Simulation summary

Au4CdK2S4 (space group Ibam, orthorhombic) | HSE | theoretical direct gap E_g^dir 3.02 eV | theoretical band gap with SOC 2.72 eV | theoretical SOC-corrected minimum direct gap 2.88 eV [lab value: Au4CdK2S4 (orthorhombic): band gap 2.79 eV]
alpha-germanium telluride (space group R3m, rhombohedral), interstitial Mn (Mn_i), in the growth environment that most promotes this defect | r2SCAN+rVV10 with HSE06 band edges (remark: further charges may be stable) | defect formation energy at the valence band maximum (q = +1) 1.58 eV
NaCl-type gadolinium antimonide (100) grown on cubic silver molybdate (110) | r2SCAN+rVV10 | minimum atom–atom distance between film and substrate 2.15 Å | interfacial dipole -1.23 eV
CuZn2(AsO4)2 (space group P-1), (001) surface, ending in O over O and Zn, from the bulk band edges | HSE | surface electron affinity 4.83 eV
FeCr2C2 (space group Cmcm, orthorhombic) | r²SCAN | shear modulus G 125 GPa | E-modulus 311 GPa | Poisson's ratio ν 0.24 | density ρ 6.78 g cm⁻³ | bulk modulus under hydrostatic loading 191 GPa | elastic anisotropy index Aᵁ 0.71
MnCuTl2Br5 (space group Cmc21, orthorhombic) | r2SCAN+U+rVV10 shifted to the HSE06 gap | index of refraction for a-polarized light (589 nm) 2.18 | index of refraction along b at a wavelength of 589 nm 2.17 | index of refraction for c-polarized light (589 nm) 2.14
Ti2ZnPbO6 (space group C2/c, monoclinic) | r²SCAN | formation enthalpy -2.54 eV/atom
InPdDy (space group P-62m, hexagonal) | r²SCAN | perceptual lightness L* 75 | b* (CIELAB color) -1 | C* 3
Au3PdY4 (space group Pmm2, orthorhombic) | r²SCAN | yttrium 4d occupation number per atom 2.1 | DOS-weighted average of E − E_F over occupied Y 4d states -2.35 eV | palladium 4d occupation number per atom 9.3 | DOS-weighted average of E − E_F over occupied Pd 4d states -3.33 eV | gold 5d occupation number per atom 9.5 | DOS-weighted average of E − E_F over occupied Au 5d states -5.25 eV
Ti4PaLi3O12 (space group Im-3, cubic) | r²SCAN | conduction-band effective mass 1.00 m0
TiSi4C5 (space group I-4), +1.2% biaxial strain in the (001) plane | r²SCAN | theoretical VBM–CBM gap 2.22 eV
Pu6In2C (space group Fm-3m) | r2SCAN, with independent particles | film k at 365 nm 2.18 | refractive index n of the film at 365 nm 2.33
ZrLiRbBr6 (space group P-31c, trigonal) | r2SCAN+rVV10 shifted to the HSE06 gap | ordinary refractive index at 589 nm 1.90 | index of refraction for c-polarized light (589 nm) 1.89
PaNaKI6 (space group P-31c, trigonal) | r2SCAN+rVV10 | magnetic moment at the Pa site 1.04 μB
InAgTeS4 (space group Imma, orthorhombic) | r2SCAN shifted to the HSE06 gap | theoretical onset energy in excess of the band gap E_g 0.31 eV | direct absorption edge (α = 10 μm⁻¹) 2.20 eV | optical absorption coefficient for vertical transitions at a wavelength of 589 nm 6.4 per μm | maximum theoretical PV efficiency for a 0.5-micrometer-thick absorber (direct absorption only) 23.3 %
Ni2CoB (space group Cmcm, orthorhombic) | r²SCAN | R(450 nm) 51 % | R(550 nm) 56 % | R(633 nm) 63 % | R(650 nm) 64 %